DFT results

r2SCAN run on ZnP4 in P2_1/c finished: m_h* at 5° from [10−1] = 0.14 m0, b-axis hole mass m_h,b = 0.24 m0, m_h at 26° to the (100) plane normal = 0.74 m0
r2SCAN run on Pm2TbHoN4 in P2/m finished: formation energy = -1.81 eV per atom
r2SCAN run on Am2O2(CO3) in Cmcm finished: hull distance = 0.0 meV per atom, E_coh per atom = 5.98 eV per atom, density ρ = 8.98 g cm⁻³, SOC-corrected formation energy = -2.702 eV per atom
r²SCAN+rVV10 run on InSe in I4/mcm finished: mean atoms-in-molecules (AIM) charge on In = 0.87 e, mean atoms-in-molecules (AIM) charge on Se = -0.87 e
r2SCAN run on BaNb2O3(PO4)2 in R-3c, (0001) surface, ending in half a plane of Ba over O, from the bulk band edges finished: surface ionization energy = 5.40 eV
r2SCAN run on CsLa(CO3)2 in C2/c finished: C11 = 96.8 GPa, C12 = 76.8 GPa, C13 = 27.2 GPa, C22 = 93.7 GPa, C23 = 22.7 GPa, C33 = 65.0 GPa
r2SCAN run on KRbLiVTe4 in I-4 finished: computed E_g = 0.88 eV
rev-vdW-DF2 run on LiSnSb in P3m1 finished: lowest optical-branch frequency at the BZ center (negative for an imaginary mode) = 137.0 cm⁻¹
PET-OMAD-S (machine-learned potential) run on MgBe3S2Te2 in R3m finished: atomic volume = 20.1 Å³/atom
HSE06 with spin–orbit coupling run on CaIrO3-type MgGeO3, p-type conduction finished: peak relaxation-time-normalized power factor at 300 K = 19 ×10¹⁰ W/(m K² s), peak relaxation-time-normalized power factor at 600 K = 53 ×10¹⁰ W/(m K² s), peak relaxation-time-normalized power factor at 900 K = 70 ×10¹⁰ W/(m K² s)
r2SCAN run on Al2IrO6 in P4_2/mnm finished: root mean square atomic displacement (Al, ∥ c, 298 K) = 0.054 Å, square root of the mean-square displacement (MSD) of Al along an axis normal to c at 298 K = 0.060 Å, root mean square atomic displacement (Ir, ∥ c, 298 K) = 0.041 Å, square root of the mean-square displacement (MSD) of Ir along an axis normal to c at 298 K = 0.044 Å, root mean square atomic displacement (O, ∥ c, 298 K) = 0.059 Å, square root of the mean-square displacement (MSD) of O along an axis normal to c at 298 K = 0.065 Å
r²SCAN+rVV10 run on CsTlAg2Br4 in I222 finished: hull distance = 66 meV per atom, E_coh per atom = 2.84 eV per atom, density ρ = 5.41 g cm⁻³, SOC-corrected formation energy = -0.888 eV per atom
r²SCAN+U and HSE06 run on SrV2(P2O7)2 in P-1 finished: static dielectric constant κ = 9.1
HSE06 with spin–orbit coupling run on Zr3SnO8 in I-42m, p-type conduction finished: Seebeck coefficient α for a doping density of 1e+18/cm³ at 900 K = 882 μV/K, Seebeck coefficient α for a doping density of 1e+19/cm³ at 900 K = 684 μV/K, Seebeck coefficient α for a doping density of 1e+20/cm³ at 900 K = 486 μV/K, Seebeck coefficient α for a doping density of 1e+21/cm³ at 900 K = 290 μV/K
r²SCAN with HSE06 band edges run on Y3ONS2 in C2/m, manganese at the yttrium position, site 4i at 0.39 0 0.06, in the growth that favours it most finished: formation energy at the VBM for charge state +3 = 0.39 eV, formation energy at the VBM for charge state +2 = 0.38 eV, formation energy at the VBM for charge state 0 = 2.26 eV, formation energy at the VBM for charge state -1 = 4.05 eV
r2SCAN run on SrCrMnP2 in I-4m2 finished: largest spin magnetic moment in an atom-centered sphere = 3.54 Bohr magnetons
r2SCAN run on YB3 in Pmc21, partner: Mg(0001) finished: r2SCAN work of adhesion to Mg(0001) = 1.65 J/m²
r2SCAN run on Zr2TaSn2C2 in R-3m finished: formation energy = -0.64 eV per atom
HSE06 run on NaAcPo2 in R-3m finished: computed E_g = 1.93 eV
r2SCAN run on Cs2Zr(IO3)6 in R-3 finished: elastic shear modulus = 19.5 GPa, elastic modulus = 46.2 GPa, Poisson ratio = 0.18, density ρ = 4.86 g cm⁻³, bulk modulus (K) = 24.0 GPa, A^U = 0.70
r²SCAN+U run on K4U3TiO12 in I4/mmm finished: absolute value of eQV_zz/h at the titanium nucleus = 31.7 MHz, frequency of the uppermost Ti NQR line = 6.80 MHz
r2SCAN run on InAl4BP6 in P3m1, on the lattice of InAl4BAs6 finished: computed minimum vertical band gap = 0.414 eV
PBEsol+DMFT run on Sc2Co3Ga in R-3m, -0.5% uniaxial strain along [1-100] finished: max. long-lived d moment (PM state) = 0.290 Bohr magnetons, largest instantaneous d-shell magnetic moment = 1.451 Bohr magnetons, quasi-particle mass in units of the bare band mass = 1.418
r2SCAN run on YFeAl4 in Pmma finished: atomic volume = 17.1 Å³/atom